Calculated properties

CaRh2O4 in Pnma by r²SCAN0 => calculated least direct gap 3.97 eV, density 6.94 g/cm³
CoAlO₃ in R3̄ by r²SCAN+U+rVV10 => calculated least direct gap 3.13 eV
Ag2CuNiF6 in P21/c by HSE06 => calculated least direct gap 3.83 eV
C₁₃H₁₀CuN₂O₄ in P2₁ by HSE06 => calculated least direct gap 3.97 eV
Sr3As2S6 in R3c by HSE06 => calculated least direct gap 2.96 eV
LaPaSe₄ in R3̄m by r²SCANh => calculated least direct gap 2.19 eV, calculated band gap with spin-orbit coupling 1.93 eV, density 6.84 g/cm³, energy above competing phases 24 meV/atom
chalcopyrite BeGeAs₂ by HSE06 => calculated least direct gap 1.71 eV, calculated band gap with spin-orbit coupling 1.18 eV, calculated least direct gap with spin-orbit coupling 1.59 eV
Cs₂GeP₄O₁₃ in P1̄ by HSE06 => calculated least direct gap 6.55 eV, calculated band gap with spin-orbit coupling 6.53 eV
Y2Si3O3N4 in P-421m by HSE06 => calculated least direct gap 4.79 eV, calculated band gap with spin-orbit coupling 4.10 eV
iron thiophosphate in C2/m by HSE06 => calculated least direct gap 2.84 eV
InZrBr₅ in C2/c by r²SCAN+rVV10 => calculated least direct gap 2.01 eV
Cs₃SrPb₂F₉ in P3̄m1 by HSE06 => calculated least direct gap 5.35 eV, calculated band gap with spin-orbit coupling 4.34 eV, calculated least direct gap with spin-orbit coupling 4.40 eV